KBiP2S7 [P21/c] by r2SCAN+rVV10 shifted to the HSE06 gap → refractive index n at 10° from [100] (λ = 589 nm) 2.56, refractive index n_b at 589 nm 2.62, principal refractive index at 589 nm (axis inclined 11° to c) 2.73
KPd2S3 [R-3m] by r2SCAN shifted to the HSE06 gap → n_⊥c (λ = 589 nm) 4.72, refractive index along the c axis at 589 nm 2.80
RbDy2CuSe4 [Cmcm] by r2SCAN+rVV10 shifted to the HSE06 gap → refractive index along the a axis at 589 nm 2.77, refractive index n_b at 589 nm 2.66, refractive index along the c axis at 589 nm 2.78
C16H28Cl2N4PdS2 [P-1] by r2SCAN+rVV10 shifted to the HSE06 gap → refractive index for 589 nm light polarised at an angle of 42° to the b-axis 1.68, refractive index n at 21° from [100] (λ = 589 nm) 1.77, principal refractive index at 589 nm (axis inclined 32° to c) 1.78
KLiCdO2 [C2/m] by r2SCAN shifted to the HSE06 gap → principal refractive index at 589 nm (axis inclined 14° to c) 1.83, refractive index n_b at 589 nm 1.96, refractive index n at 24° from [100] (λ = 589 nm) 1.99
MgZnSe2 [P3m1] by r2SCAN shifted to the HSE06 gap → n_⊥c (λ = 589 nm) 2.62, refractive index along the c axis at 589 nm 2.68
Na2Lu2B2TeO10 [P21/c] by r2SCAN shifted to the HSE06 gap → refractive index n for 589 nm light polarised almost normal to the a–b plane 1.79, refractive index n_b at 589 nm 1.79, refractive index n at 5° from [100] (λ = 589 nm) 1.80
C24H30Cl2N2O6 [P-1] by r2SCAN+rVV10 shifted to the HSE06 gap → refractive index for 589 nm light polarised at an angle of 32° to the b-axis 1.52, refractive index n at 32° from [100] (λ = 589 nm) 1.80, principal refractive index at 589 nm (axis inclined 13° to c) 1.87
BaGeMoO5 [C2/c] by r2SCAN+U shifted to the HSE06 gap → refractive index along the c axis at 589 nm 0.50, refractive index along a* (λ = 589 nm) 2.04, refractive index n_b at 589 nm 2.04
HgVAsO6 [P312] by r2SCAN shifted to the HSE06 gap → n_⊥c (λ = 589 nm) 2.65, refractive index along the c axis at 589 nm 2.54
RbLiHgBr4 [P21/m] by r2SCAN+rVV10 shifted to the HSE06 gap → principal refractive index at 589 nm (axis inclined 24° to c) 1.85, refractive index n_b at 589 nm 1.95, refractive index n at 37° from [100] (λ = 589 nm) 2.04
BiMgInCl6 [P-31c] by r2SCAN shifted to the HSE06 gap + spin-orbit coupling → n_⊥c (λ = 589 nm) 2.14, refractive index along the c axis at 589 nm 2.12
Li3Pu2TiS6 [C2/m] by r2SCAN shifted to the HSE06 gap → principal refractive index at 589 nm (axis inclined 17° to c) 2.55, refractive index for 589 nm light polarised at an angle of 30° to the b-axis 3.46, refractive index n at 28° from [100] (λ = 589 nm) 3.15
InI2 [Pnna] by r2SCAN+rVV10 shifted to the HSE06 gap → refractive index along the a axis at 589 nm 2.46, refractive index n_b at 589 nm 2.43, refractive index along the c axis at 589 nm 2.42
Li2AgNp3S8 [R3m] by r2SCAN shifted to the HSE06 gap → n_⊥c (λ = 589 nm) 2.83, refractive index along the c axis at 589 nm 2.63
YBi(AsO4)2 [I-4m2] by r2SCAN shifted to the HSE06 gap → n_⊥c (λ = 589 nm) 1.95, refractive index along the c axis at 589 nm 2.02